DFT results

r²SCAN predicts that Ca2PdAl7 (P-4m2) has an E_form of -0.38 eV per atom.

HSE06 predicts that C10H12O4N2 (P-1) has a theoretical band gap E_g of 5.21 eV.

r²SCAN+rVV10 gives amorphous Al61Mg17P14Si8 oxide (remark: a learned potential made the glass; this method failed its lab check; its conductivities tend to be low) a thermal conductivity (Allen-Feldman, 600 K) of 1.47 W/m·K.

r²SCAN+rVV10 predicts that amorphous Al10.8Si10.8Y9.3P5O64.2 (remark: a learned potential made the glass) has an electronic dielectric constant of 2.74 and a static dielectric constant (electronic + ionic) of 8.11.

Eliashberg theory (on r²SCAN's linear response, with PBEsol's spin-orbit correction) gives ScGe3Te6 (P312) (spin-orbit: if heavy) a superconducting T_c within the isotropic approximation to Eliashberg theory of 1.9 K, a r2SCAN superconducting critical temperature from the anisotropic Eliashberg equations with any spin–orbit coupling (SOC) correction applied of 2.1 K, an electron-phonon coupling constant λ of 0.63, a logarithmic moment ω_log of the Eliashberg spectral function at the r2SCAN level, after any spin-orbit correction of 9.3 meV, an electronic heat capacity coefficient calculated with r2SCAN, after any correction for spin-orbit interaction of 22.16 mJ/(mol K²) and a r2SCAN London penetration depth λ_L in the clean limit, including any SOC correction of 132 nm.

r²SCAN+rVV10 predicts that the W(110)/LiGaO2(100) (β-NaFeO2 structure) interface has an interlayer distance at the interface of 2.03 angstrom.

LDA predicts that Al4Co6FeNi (Pmmm, No. 47) ((1,1) superlattice) (remark: doubtful: it includes the strain energy of another functional's geometry) has an E_form of -0.41 eV per atom.

HSE06 predicts that AsInS4 (I-4, No. 82) has an elastic modulus C13 of 15.84 GPa, an elastic modulus C33 of 29.37 GPa, an elastic modulus C44 of 15.69 GPa, a ν_VRH of 0.240, an isotropic aggregate V_P of 3.050 km/s and an isotropic aggregate V_S of 1.784 km/s.

r²SCAN with HSE06 band edges gives a substitutional Sb impurity at the Sn site (SbSn) in Al2Ca2O9Sn2 (Pbcn, No. 60) (in the growth regime where the defect forms most readily) a formation energy E_f of the defect with charge +1 for a Fermi level at the top of the valence band of -3.14 eV and a formation energy E_f of the defect with charge -1 for a Fermi level at the top of the valence band of 5.31 eV.

r²SCAN gives HfNb4Zr (F-43m, No. 216) an unsigned on-site spin magnetic moment (Zr, w/ SOC) of 0.19 μB and a total spin magnetic moment with spin-orbit coupling of 0.90 μB per formula unit.

G0W0 from r²SCAN, before the exciton gives Te2SO7 (Pmn21) a one-shot GW bandgap before subtracting the exciton binding energy of 5.78 eV.

r²SCAN predicts that CuO6PtSr2 (I4/m, No. 87) has an atomic volume of 12.1 Å³/atom.

r²SCAN gives AlMg2Pt4Y (R-3m, No. 166) an unscreened Drude plasma energy of 5.44 eV, a minimum unscreened ħω_p over polarizations of 4.49 eV, a first (lowest) plasmon energy of 15.06 eV, a plasmonic figure of merit −ε′/ε″ at 633 nm of 0.93, an α_s (opaque sample) of 30 % and a visible light transmission (VLT) through a 10 nm film of 31 %.

r²SCAN predicts that Th3P4-type Nd3S4(110) (terminated by half a layer of Nd, with S beneath) has an average surface energy of 0.83 J/m² and a tensile surface stress averaged over both faces and all in-plane directions of -0.2 N/m.

diffusion Monte Carlo on cohesion (with LDA's fixed nodes) gives BaCaB4C4 (P4/nbm) a DMC cohesive energy of 6.24 eV per atom.

r²SCAN gives Ir2Si2U(116) (I4/mmm, No. 139) a surface formation energy of 1.90 J/m².

r²SCAN predicts that CaHf2N4Sc (Imma, No. 74) has a distance between the nearest hafnium and nitrogen atoms of 2.21 angstrom, a distance between the nearest scandium and nitrogen atoms of 2.33 angstrom and a distance between the nearest calcium and nitrogen atoms of 2.38 angstrom.

v2-sregTM gives GeNi4Si3Zr3 (Imm2, No. 44) ((001)-plane biaxial strain: -1%) a D(E) averaged from about 0.4 eV below to about 0.4 eV above E_F of 0.404 states/eV per atom.

LDA predicts that ordered AuBr0.5I0.5 (P-421m, No. 113) (P = 2 GPa) has a softest optical mode frequency at q = 0 (negative if unstable) of 21.72 cm⁻¹.

rMS-RPBEl gives Pt7Cu (Fm-3m) (at 5 GPa) a D(E) averaged from about 0.2 eV below to about 0.2 eV above E_F of 1.085 states/eV per atom.

optB86b-vdW predicts that rutile GeO2 (P42/mnm) has a compression modulus of 222 GPa. When it is measured, the bulk modulus is 250 GPa (rutile type).

r²SCAN predicts that Ga2InMg (Pmmn, No. 59) has an In 5s contribution to N(E_F) in states per eV per In atom of 0.14, an In 5p contribution to N(E_F) in states per eV per In atom of 0.24, a Ga 4s contribution to N(E_F) in states per eV per Ga atom of 0.11 and a Ga 4p contribution to N(E_F) in states per eV per Ga atom of 0.38.

LDA gives monoclinic zinc molybdate(001) (9.7 Å thin film) a surface electron affinity of 5.20 eV.

PBEsol predicts that Ba2CoNZn (P4/mmm, No. 123) has an atomic volume of 22.7 Å³/atom.

r²SCAN gives Na3O4Pa (Fmmm, No. 69) a ΔE_hull of 0.0 meV atom⁻¹, a cohesive energy E_c of 5.35 eV per atom, a density of 5.59 g/cm^3 and a formation enthalpy with spin-orbit coupling of -2.744 eV per atom.

r²SCAN gives BaGa3Pd (Cmcm, No. 63) an average volume of barium atoms by Bader partitioning of 25.2 Å3, an average volume of palladium atoms by Bader partitioning of 23.6 Å3 and an average volume of gallium atoms by Bader partitioning of 19.9 Å3.

r²SCAN+U+rVV10 predicts that ordered inverse spinel lithium iron(II) chloride has a theoretical minimum direct energy gap of 3.38 eV.

r²SCAN gives B12ClH12Tl3 (R-3m, No. 166) a ΔE_hull of 2 meV atom⁻¹, a cohesive energy E_c of 4.23 eV per atom, a density of 4.12 g/cm^3 and a formation enthalpy with spin-orbit coupling of -0.284 eV per atom.

PBEsol gives Ba substituting for La (18-fold site) in La2Cu9Mn3As7 (P-6) (1 in 4) (remark: not the ground state) a D(E) averaged from about 0.4 eV below to about 0.4 eV above E_F of 0.380 states/eV per atom, a DOS spin polarization near E_F of -10.83 %, a net spin magnetic moment per cell of 24.55 μB and a largest atomic spin magnetic moment of 3.686 μB.

HSE06 predicts that a substitutional Mg impurity at the Ti site (MgTi) in tetragonal STO (I4/mcm, No. 140) (remark: sensitive to the host's soft mode; the perfect host can distort, which the reference lacks; the host may rearrange around Mg_Ti(0); shallow levels aren't counted) has a highest charge state in which the defect is stable of 0 e.

r²SCAN+rVV10 predicts that Al2Cl8Eu (P2/c, No. 13) has an E_exf per unit area of 8.8 meV Å⁻², an energy cost per atom of exfoliating a layer of 36 meV atom⁻¹, an exfoliation energy from a more stable stacking of 9.1 meV Å⁻² and an ionisation energy I of the free-standing layer of 4.40 eV.

Boltzmann equation in PET-MAD, on a structure that the potential relaxed and DFT didn't predicts that Be2C3W2 (P63/mmc, No. 194) (temperature: 300) (remark: without scattering by electrons; metallic, and in good metals electrons carry most of the heat; the lattice part leaves out scattering by electrons, so may be too high) has a MLIP-based phonon thermal conductivity in the b direction at 300 K from Boltzmann transport theory of 86.32 W/m·K and a c-axis lattice thermal conductivity at 300 K from the Boltzmann transport equation with a machine-learned potential of 28.76 W/m·K.